1. monoclinic zirconium triselenide (P2$_{1}$/m, #11), cobalt replacing selenium (site 2 of 3), sublattice concentration 1/24: rVV10 (remark: doubtful) substitution energy E$_{sub}$ 1.2 eV
2. Cu2HgSnTe4 (I-42m), Ni substituting for Hg, 1 in 4: r2SCAN (remark: doubtful) substitution energy E$_{sub}$ 0.5 eV